DFT results

* Eu2O2(SO4) [C2/c]: PBE net moment per formula unit 12.00 μB
* Zn3Fe2Al4Te12 [P1]: r2SCAN+rVV10 M_tot per f.u. 0.00 μB
* HfAg [P4/nmm]: optB86b-vdW net moment per formula unit 0.00 μB
* RuCo4In2Ga [I4mm]: r2SCAN (remark: another spin order may be lower) total spin moment 5.85 μB/formula unit